Simulation summary

Bi substituting for Zr in Pb3Zr2TiO9 (Cm) (1 in 6) was studied in DFT-r2SCAN, where its net spin moment of the cell equals 1 μB and its largest spin moment on one atom equals 0.173 μB.
Within DFT (LDA), C substituting for N (next to 2 Ge) in Y2ZnGeN4 (Pm) (1 in 16) is found to have a net spin moment of the cell of 1 μB and a largest spin moment on one atom of 0.761 μB.
A lead-for-titanium substitution in Ti<sub>2</sub>VO<sub>5</sub> (C2/c, #15) (on 1 of 8 sublattice sites) was studied in DFT-r2SCAN, where its net spin moment of the cell equals 10 μB and its largest spin moment on one atom equals 1.949 μB.
Sn substituting for Sb (next to 3 K and 8 Rb) in Rb4KNaSb2 (P-6m2) (1 in 8) was studied in DFT-r2SCAN (remark: doubtful: the moment doesn't fit the electron count, so bands are partly filled on this k-mesh), where its net spin moment of the cell equals 1.201 μB and its largest spin moment on one atom equals 0.334 μB.
The neutral copper vacancy in LiCuAl<sub>2</sub>Se<sub>4</sub> (I-42m, #121) (supercell size: 32 atoms) was studied in DFT-PBEsol (remark: doubtful), where its net spin moment of the cell equals 0.036 μB and its largest spin moment on one atom equals 0.019 μB.
Within DFT-r2SCAN, the neutral aluminum vacancy in InGa<sub>2</sub>AlP<sub>4</sub> (P3m1, #156) (supercell size: 32 atoms) (remark: doubtful: the moment doesn't fit the electron count, so bands are partly filled on this k-mesh) is found to have a net spin moment of the cell of 1.449 μB and a largest spin moment on one atom of 0.289 μB.